First-principles data

Cd1 Se1 Te1 Zn1 (R3m); r2SCAN+rVV10 and r2SCAN; maximum thickness-shear electromechanical coupling coefficient k²: 0.4 %; maximum e$_{31}$,f: 0.11 C/m2; (e$_{31}$,f²/ε)_max: 0.1 GPa
In1 O6 Y3 (Cmc2$_1$); DFT-r2SCAN; maximum thickness-shear electromechanical coupling coefficient k²: 5.0 %; maximum e$_{31}$,f: 1.20 C/m2; (e$_{31}$,f²/ε)_max: 9.0 GPa
Ge1 Ni4 O8 Ti1 (F$\bar{4}$3m); r2SCAN+U and HSE06; maximum thickness-shear electromechanical coupling coefficient k²: 0.0 %; maximum e$_{31}$,f: 0.03 C/m2; (e$_{31}$,f²/ε)_max: 0.01 GPa
Ba1 Ir1 O6 Pd1 (P312); r2SCAN and HSE06; maximum thickness-shear electromechanical coupling coefficient k²: 1.0 %; maximum e$_{31}$,f: 0.34 C/m2; (e$_{31}$,f²/ε)_max: 0.85 GPa
HgZn2S3 (Fdd2); DFT-r2SCAN; maximum thickness-shear electromechanical coupling coefficient k²: 2.6 %; maximum e$_{31}$,f: 0.33 C/m2; (e$_{31}$,f²/ε)_max: 1.0 GPa
half-Heusler HfRhAs; DFT-r2SCAN; maximum thickness-shear electromechanical coupling coefficient k²: 0.5 %; maximum e$_{31}$,f: 0.30 C/m2; (e$_{31}$,f²/ε)_max: 0.48 GPa
cristobalite-type BPO4 (I-4); DFT-r2SCAN; maximum thickness-shear electromechanical coupling coefficient k²: 1.8 %; maximum e$_{31}$,f: 0.39 C/m2; (e$_{31}$,f²/ε)_max: 3.4 GPa
Ba2LaInSe5 (Cmc21); r2SCAN+rVV10 and r2SCAN; maximum thickness-shear electromechanical coupling coefficient k²: 1.8 %; maximum e$_{31}$,f: 0.29 C/m2; (e$_{31}$,f²/ε)_max: 0.77 GPa
Ca2 N5 Ta1 W1 (Cmc2$_1$); DFT-r2SCAN; maximum thickness-shear electromechanical coupling coefficient k²: 4.0 %; maximum e$_{31}$,f: 0.89 C/m2; (e$_{31}$,f²/ε)_max: 5.3 GPa
Mo1 O7 Te1 Zn2 (P2$_1$); DFT-r2SCAN; maximum thickness-shear electromechanical coupling coefficient k²: 3.1 %; maximum e$_{31}$,f: 0.49 C/m2; (e$_{31}$,f²/ε)_max: 2.8 GPa
Ba2 In1 Lu1 Se5 (Cmc2$_1$); r2SCAN+rVV10 and r2SCAN; maximum thickness-shear electromechanical coupling coefficient k²: 0.5 %; maximum e$_{31}$,f: 0.22 C/m2; (e$_{31}$,f²/ε)_max: 0.44 GPa
Ba1 Sb1 (P$\bar{6}$2m); r2SCAN+rVV10 and r2SCAN; maximum thickness-shear electromechanical coupling coefficient k²: 0.1 %; maximum e$_{31}$,f: 0.05 C/m2; (e$_{31}$,f²/ε)_max: 0.03 GPa
Al1 Fe1 Rh1 Ti1 (F$\bar{4}$3m); DFT-r2SCAN; maximum thickness-shear electromechanical coupling coefficient k²: 0.9 %; maximum e$_{31}$,f: 0.82 C/m2; (e$_{31}$,f²/ε)_max: 1.4 GPa
ordered Ge$_{0.125}$Si$_{0.875}$O$_2$ (P3$_1$21); DFT-r2SCAN; maximum thickness-shear electromechanical coupling coefficient k²: 2.4 %; maximum e$_{31}$,f: 0.22 C/m2; (e$_{31}$,f²/ε)_max: 1.2 GPa
Ag1 Al1 O4 Zn2 (I$\bar{4}$2m); DFT-r2SCAN; maximum thickness-shear electromechanical coupling coefficient k²: 9.5 %; maximum e$_{31}$,f: 0.76 C/m2; (e$_{31}$,f²/ε)_max: 7.0 GPa